MgHfPt5 (space group P4/mmm) / DFT-r2SCAN / total spin moment per formula unit: 0.00 μB
Li$_{2}$CuO$_{2}$ (lithium cuprate) (space group Immm, No. 71) / PBEsol+U (remark: other calculations of this phase find no net moment) / net moment per formula unit: 1.0 μB
V-Au compound V$_{5}$Au (space group Cmmm, No. 65) / DFT-r2SCAN / magnetic moment: 0.00 μB per formula unit
copper gold iodide CuAuI$_{2}$ (space group P-42m, No. 111) / r²SCAN+rVV10 / total magnetic moment per formula unit: 0.00 μB
manganese nickel fluoride Mn$_{3}$NiF$_{8}$ (space group P2/m, No. 10) / PBE+U (remark: another spin order may be lower) / magnetic moment: 3.0 μB per formula unit
hafnium zirconium vanadium oxide HfZr$_{2}$VO$_{8}$ (space group Pmm2, No. 25) / DFT-HSE06 (remark: another spin order may be lower) / magnetic moment: 1.00 μB/formula unit
cobalt iridium germanide Co$_{6}$IrGe$_{4}$ (space group P3m1, No. 156) / HSE12 (remark: doubtful: the cell isn't fully relaxed; another spin order may be lower) / total magnetic moment: 10.28 μB per formula unit
francium ruthenium fluoride FrRuF$_{6}$ (space group R-3, No. 148) / MS-PBEl (remark: another spin order may be lower) / magnetic moment: 3.00 μB per formula unit
mercury molybdenum telluride HgMoTe$_{2}$ (space group P6$_{3}$/mmc, No. 194) / r²SCAN+rVV10 / net magnetic moment: 0.00 μB per formula unit
zinc gallium titanium nitride ZnGa$_{2}$TiN$_{4}$ (space group I-42m, No. 121) / DFT-HSE06 / net magnetic moment per formula unit: 0.00 μB
potassium cadmium telluride K$_{6}$CdTe$_{4}$ (space group P6$_{3}$mc, No. 186) / DFT-r2SCAN / net magnetic moment per formula unit: 0.00 μB
Ni2SbPO8 (space group Imm2) / DFT-HSE06 (remark: another spin order may be lower) / total spin moment per formula unit: 2.00 μB
platinum silicide Pt$_{12}$Si$_{5}$ (space group I4/m, No. 87) / DFT-r2SCAN / magnetic moment: 0.00 μB/formula unit
RbY₂AsS₂ (space group P3̄m1, trigonal) / DFT-r2SCAN / net moment: 0.00 μB/formula unit
Mn-Os compound MnOs$_{3}$ (space group P6$_{3}$/mmc, No. 194) / DFT-r2SCAN / total spin moment per formula unit: 1.1 μB
HgPt2I6 (space group P1) / DFT-r2SCAN / net magnetic moment per formula unit: 0.00 μB